According to GFN1-xTB (tight binding), Ga$_2$InBP$_4$ (space group #8) has a conventional cell volume (16 atoms) of 328.0 Å³ and a volume per atom of 20.50 Å³.

At the DFT (LDA) level, SnCa$_4$P (space group #123) shows a conventional cell volume of 173.5 Å³, a number of atoms in the cell of 6 and a volume per atom of 28.91 Å³.

At the DFT (PBEsol) level, HgPdF$_6$ (space group #148) shows a conventional cell volume (hexagonal axes) of 334.0 Å³, a number of atoms in the cell of 24 and a volume per atom of 13.92 Å³.

At the DFT (PBE) level, SnTi$_2$PbO$_6$ (space group #123) shows a conventional cell volume (10 atoms) of 124.0 Å³ and a volume per atom of 12.40 Å³.

At the SCAN+rVV10 level, PtSiO3 (space group C2/m) shows a conventional cell volume of 238.4 Å³ and a number of atoms in the cell of 20.

According to DFT (r2SCAN), GaNbO2 (space group P-1) has a conventional cell volume of 1048 Å³, a number of formula units Z of 18 and a volume per atom of 14.55 Å³.

According to DFT (r2SCAN), NaHgF3 (space group P42/mmc) has a conventional cell volume (Z = 2) of 203.6 Å³.

At the DFT (PBE) level, MnIr (space group #123) (remark: not the ground state) shows a conventional cell volume (Z = 1) of 25.87 Å³.

According to DFT (LDA), magnesium titanate (MgTiO$_3$) (space group #8) has a conventional cell volume (20 atoms) of 190.8 Å³ and a volume per atom of 9.539 Å³.

At the PET-MAD-S 1.6 (machine-learned potential) level, SnGeSi (space group #5) shows a conventional cell volume of 305.6 Å³ and a number of atoms in the cell of 12.

According to DFT (r2SCAN), ScGaTi4Nb2O16 (space group P2) has a conventional cell volume (Z = 1) of 256.6 Å³.

According to DFT (PBEsol), GaAlInPtSc$_4$ (space group #160) has a conventional cell volume (hexagonal axes) of 458.4 Å³ and a number of atoms in the cell of 24.

According to PET-MAD-S 1.6 (machine-learned potential), Zn$_2$CdS$_2$Se (space group #44) has a conventional cell volume of 268.8 Å³, a number of atoms in the cell of 12 and a volume per atom of 22.40 Å³.

According to r2SCAN+rVV10, HfSSe (space group #156) has a conventional cell volume of 71.11 Å³ and a number of formula units Z of 1.

At the optB88-vdW level, K2NaAlF6 (space group Fm-3m) shows a conventional cell volume of 533.9 Å³ and a number of atoms in the cell of 40.

According to DFT (LDA), IrCo$_2$Nb (space group #225) has a conventional cell volume of 201.6 Å³ and a number of formula units Z of 4.